Q: What does r2SCAN+rVV10, harmonic, at constant volume give for BaAgSb (space group P6₃/mmc, hexagonal)?
A: The r2SCAN harmonic phonon heat capacity at 298 K is 73.5 J/(mol K).

Task: estimate the r2SCAN, harmonic, at constant volume result for Zn₄O₃S (space group Pmn2₁, orthorhombic).
Answer: r2SCAN harmonic phonon heat capacity at 298 K 165.6 J/(mol K)

Task: estimate the r2SCAN+rVV10, harmonic, at constant volume result for Sc₄AsTe₃ (space group P6₃/mmc, hexagonal).
Answer: r2SCAN harmonic phonon heat capacity at 298 K 188.8 J/(mol K)

Task: estimate the r2SCAN+rVV10, harmonic, at constant volume result for InSb4Te7 (space group P-3m1).
Answer: r2SCAN harmonic phonon heat capacity at 298 K 294 J/(mol K)